formula  space group  method  mean energy of a set of vacancies [eV]
Ca2YTh3Sb6  C2/m  r2SCAN meta-GGA  2.50
L12 Fe3Ge  -  r2SCAN meta-GGA  1.54